La₂Pt₃CuSn₄ intermetallic [P-4m2, No. 115] was studied in r²SCAN, where its ε_1 at 633 nm equals 0.76 and its optical dielectric constant (imaginary part, 633 nm) equals 16.
Within r2SCAN+rVV10, C₁₈H₁₇Cl₂NO₅ [P1, No. 1] is found to have an elastic stiffness C24 of 1.4 GPa, an elastic stiffness C25 of 0.5 GPa, an elastic stiffness C26 of 0.4 GPa, an elastic stiffness C34 of 0.8 GPa, an elastic stiffness C35 of 0.5 GPa and an elastic stiffness C36 of 0.6 GPa.
Within r2SCAN+rVV10, Fm-3m NaBr(100) on Pa-3 PtP2(100) is found to have an ideal work of separation (W_sep) of 0.445 J m⁻², a shortest interfacial contact distance of 2.89 angstrom and an interface dipole Δ of -1.03 eV.
Within r2SCAN+rVV10, Cs₂H₄TeO₆ [C2/c, No. 15] (remark: has imaginary modes; without LO-TO splitting) is found to have an ω_max(Γ) of 3225 cm-1.
Within r2SCAN with HSE06 band edges, a mercury-on-cadmium antisite defect in magnesium mercury cadmium sulfide Mg₂HgCdS₄ [I-42m, No. 121] (growth conditions most conducive to defect formation) is found to have a midgap formation energy of 0.08 eV.
the zirconium indium germanide Zr₄InGe₇ [I-4m2, No. 119] was studied in r²SCAN, where its elastic stiffness C11 equals 221 GPa, its elastic stiffness C12 equals 90.3 GPa, its elastic stiffness C13 equals 60.9 GPa, its elastic stiffness C33 equals 178 GPa, its elastic stiffness C44 equals 70.0 GPa and its elastic stiffness C66 equals 107 GPa.
FeNiRuAl intermetallic [F-43m, No. 216] was studied in r²SCAN, where its Al 3p electron count per atom (filled states) equals 2.5 and its occupied Al 3p band center relative to the Fermi level equals -4.18 eV.
Within r²SCAN, Ba₇PtB₆O₁₈ [R-3, No. 148] is found to have an in-plane (ab) hole effective mass of 17 m₀ and a c-axis hole mass m_h,c of 12 m₀.
Within r²SCAN, the strontium yttrium tantalum oxide Sr₂YTaO₆ [P2₁/c, No. 14] is found to have an electron–LO-phonon coupling constant α_e of 2.74, an e⁻ polaron binding energy of 198 meV, an effective mass of the electron polaron of 1.5 m₀ and a mean longitudinal optical phonon energy of 70 meV.
Within r2SCAN + SOC, Y3Ag4MnS8 [C2/m] is found to have a MAE density of 0.15 MJ/m³, a magnetocrystalline anisotropy energy of 0.32 meV per magnetic atom and a spin magnetization of 0.14 T.
Within r²SCAN, BaCl2F8 [I-4] is found to have an EFG tensor eigenvalue V_zz for Cl of -77.1 ×10²¹ V/m², a (V_xx − V_yy)/V_zz at the Cl site of 0.03, a modulus of the chlorine nuclear quadrupole coupling e²Qq/h of 152 MHz and a highest pure quadrupole resonance frequency of chlorine of 76.2 MHz.
Within rev-vdW-DF2, a sheet of HfS2Br2 [C2/m] (2 layers) is found to have a VBM depth below vacuum of 6.24 eV.